formula & case & method & mean phonon thermal conductivity at room temperature calculated with the r2SCAN functional [W/(m·K)] & worst-direction phonon thermal conductivity k$_{ph}$ at room temperature (Boltzmann transport, r2SCAN) [W/(m·K)] & κ$_{L}$,max/κ$_{L}$,min at room temperature (r2SCAN, BTE) & average frequency-normalised phonon linewidth at room temperature (Boltzmann transport, r2SCAN) [%] & r2SCAN BTE coherent share of κ$_{lat}$ at room temperature [%] & measured \\
\hline
chalcopyrite copper gallium telluride & temperature: 300 & Boltzmann equation in r²SCAN & 11.8 & 11.81 & 1.01 & 1.00 & 1.27 & thermal conductivity = 0.064 W/(cm K) (chalcopyrite) \\
β-lutetium borate & temperature: 300 & Boltzmann equation in r²SCAN & 8.9 & 8.58 & 1.10 & 1.66 & 2.55 & - \\